First-principles data

r2SCAN meta-GGA run on BaAu2Zn2 (space group I4/mmm) finished: cell volume = 228.8 Å³, number of atoms in the cell = 10
HSE06+D3 run on ZnCl2 (space group P-3m1, no. 164) finished: unit-cell volume = 62.16 Å³, number of formula units Z = 1
MS0 run on Zr3NbN (space group Pm-3m, no. 221) finished: cell volume V (5 atoms) = 90.59 Å³, volume per atom = 18.12 Å³
r²SCAN+rVV10 run on C28H26CuN4O6 (space group P-1) finished: unit-cell volume (Z = 1) = 600.6 Å³